Ba2SbBr (C2/c), 121Sb Mössbauer spectrum | r2SCAN+rVV10 | ⟨δ⟩ relative to InSb 1.10 mm/s
fluorite-type CoSi2 (Fm-3m) | PBE+D3 | cell parameter a 5.304 Å [measured: a = 5.365 Å (cubic)]
hexagonal Sr2LaAg6 (P6/mmm) | r2SCAN meta-GGA | shear elastic modulus 16.9 GPa | modulus of elasticity 45.3 GPa | transverse contraction ratio 0.34 | crystal density 6.83 g/cc | incompressibility K 43.2 GPa | A^U 0.46
tetragonal ZnV2O4 (I41/a) | r2SCAN+U | n(Zn 3d) per atom summed over filled states 9.9 | occupied Zn 3d band centre relative to the VBM -5.96 eV | n(V 3d) per atom summed over filled states 3.1 | occupied V 3d band centre relative to the VBM -2.35 eV | n(O 2p) per atom summed over filled states 5.1 | occupied O 2p band centre relative to the VBM -4.54 eV
tetragonal V4CrGa4 (I4/mmm) | r2SCAN meta-GGA | modulus of the chromium nuclear quadrupole coupling e²Qq/h 10.8 MHz | frequency of the uppermost Cr NQR line 5.40 MHz | main component Vzz of the EFG tensor at Ga -4.63 ×10²¹ V/m² | (Vxx − Vyy)/Vzz at the Ga site 0.72 | modulus of the gallium nuclear quadrupole coupling e²Qq/h 19.2 MHz | frequency of the uppermost Ga NQR line 10.4 MHz
Sr2MgPd3Ga4 (P-4m2) | r2SCAN meta-GGA | volume per atom 20.7 Å3/atom
C10H12CoN2O6S (C2/c) | HSE06 hybrid DFT | calculated band-gap energy 3.77 eV
monoclinic Rb2LaPuTe4 (P2/m) | HSE06 hybrid DFT | calculated minimum direct band gap 1.79 eV
tetragonal ZrTa5Pt2 (P-4m2) | MACE-MPA-0 (machine-learned potential) | lowest ω_opt(Γ) (< 0 if imaginary) 68.44 1/cm
rhombohedral (CS2)(S12) (R-3m) | r2SCAN+rVV10 | average Bader volume of C 17.0 Å^3 | average Bader volume of S 26.0 Å^3
Zr2Te5S (Pm) | HSE06+D3(BJ) | density of states within about 0.4 eV of the Fermi energy 0.127 states/eV per atom
triclinic C20H18CdN8O10 (P-1) | r2SCAN+rVV10 | n(N 2p) per atom summed over filled states 3.6 | occupied N 2p band centre relative to the VBM -4.11 eV | n(H 1s) per atom summed over filled states 0.5 | occupied H 1s band centre relative to the VBM -6.27 eV